When orthorhombic ordered ThSe0.5S1.5 (space group Pmc21, #26) (species: S, start: crystal) is calculated with r2SCAN (remark: the crystal is unstable), the energy to give off solid S is 2.34 eV per S atom.
We ran r2SCAN+rVV10 on Sr2Sc2S5 (space group Cmcm) (remark: the crystal is unstable) and found that its energy to give off solid S is 1.44 eV per S atom.
We ran r2SCAN+rVV10 on cubic K3VS4 (potassium vanadium sulfide) (space group I-43m, #217) (remark: the crystal is unstable) and found that its energy to give off solid S is 1.03 eV per S atom.